With r2SCAN, we obtain for InTaO3 in Fd-3m a formation enthalpy of -2.44 eV/atom. With HSE06, we obtain for Tl2Pb2TeO6 in C2/m a calculated energy band gap of 2.60 eV. With r2SCAN+rVV10, we obtain for C16H16ClNO2S2 in Pc an energy above the convex hull of 203 meV atom⁻¹, an atomization energy per atom of 4.85 eV/atom and a ρ of 1.58 g/cc. Calculations on electron carriers in ordered Bi2Te2.5S0.5 in Cm with HSE06 with spin–orbit coupling yield a maximum PF/τ at 600 K with a Seebeck coefficient of at least 100 μV/K in magnitude of 6.9 ×10¹⁰ W/(m K² s). Calculations on BaSi2-type SrGe2 with r2SCAN with spin–orbit coupling yield a valence-band spin splitting of 0.00 meV, a coefficient α of the SOC-induced valence-band spin splitting of 0.00 eV Å, a conduction-band spin splitting of 0.00 meV and a spin-splitting coefficient α for conduction electrons of 0.00 eV Å. With r2SCAN, we obtain for Ca2Mg2Cu in Cmc2_1 a R(450 nm) of 68 %, a R(550 nm) of 78 %, a R(633 nm) of 77 % and a R(650 nm) of 77 %. Calculations on RbTlVI6 in P312 with r2SCAN+U+rVV10 yield a magnetization M of 0.00 μ_B/atom. With r2SCAN with spin–orbit coupling, we obtain for electron carriers in BaAgRhF6 in P312 (remark: The electrons are so heavy that they may hop rather than move in bands, which the calculation assumes) a thermopower S with 1e+18 carriers/cm³ at 900 K of -836 uV/K, a thermopower S with 1e+19 carriers/cm³ at 900 K of -637 uV/K, a thermopower S with 1e+20 carriers/cm³ at 900 K of -439 uV/K and a thermopower S with 1e+21 carriers/cm³ at 900 K of -238 uV/K. Calculations on TiAgAu4 in Pmmm with r2SCAN yield a number of electrons in occupied 3d states per Ti atom of 2.9, a titanium 3d band centre (filled states only, Fermi level at zero) of -2.09 eV, a number of electrons in occupied 4d states per Ag atom of 9.9, a silver 4d band centre (filled states only, Fermi level at zero) of -4.51 eV, a number of electrons in occupied 5d states per Au atom of 9.7 and a gold 5d band centre (filled states only, Fermi level at zero) of -4.68 eV. Calculations on ordered TiRh2Si0.5Ge0.5 in Cmmm (under biaxial strain of -0.75% in the (001) plane) with PET-OMat-S (machine-learned potential) (remark: without LO-TO splitting) yield a highest optical phonon frequency at Γ of 350 cm^-1. With r2SCAN+SOC, we obtain for Pd on a lattice site in ferrite (Fe) (doped with 12.5% palladium) a DOS near EF (about ±0.4 eV) of 0.628 states/eV per atom, a total magnetic moment per cell of 19.77 Bohr magnetons, a largest local spin magnetic moment μ_spin of 2.907 Bohr magnetons and a maximum on-site orbital magnetic moment (absolute value) of 0.049 Bohr magnetons. With r2SCAN, we obtain for RuAuZn2 in P4/mmm an elastic modulus c11 of 272 GPa, an elastic modulus c12 of 122 GPa, an elastic modulus c13 of 144 GPa, an elastic modulus c33 of 221 GPa, an elastic modulus c44 of 101 GPa and an elastic modulus c66 of 82.0 GPa. With r2SCAN, we obtain for ScCr2B2 in I4/mmm a shear elastic modulus of 101 GPa, a Young's modulus E of 263 GPa, a Poisson's ratio (μ) of 0.31, a ρ of 5.33 g/cc, a bulk modulus of 225 GPa and an A^U of 13. With r2SCAN, we obtain for a-Co65Ta10B25 (remark: a learned potential made the glass) a harmonic lattice specific heat CV at 100 K of 0.185 J/(g K), a harmonic lattice specific heat CV at 150 K of 0.259 J/(g K), a harmonic lattice specific heat CV at 200 K of 0.306 J/(g K), a harmonic lattice specific heat CV at 250 K of 0.336 J/(g K), a harmonic lattice specific heat CV at 300 K of 0.357 J/(g K) and a harmonic lattice specific heat CV at 400 K of 0.381 J/(g K). With PET-MAD-S 1.6 (machine-learned potential), we obtain for Pd2TeSeS2 in P1 (P1 order with 44% unlike pairs) a formation enthalpy of -0.33 eV/atom. Calculations on CaPd4Si2 in P4_2/mnm with r2SCAN yield a critical temperature for superconductivity with Coulomb parameter μ* = 0.10 of 0.62 K and a critical temperature for superconductivity with Coulomb parameter μ* = 0.16 of 0.00 K.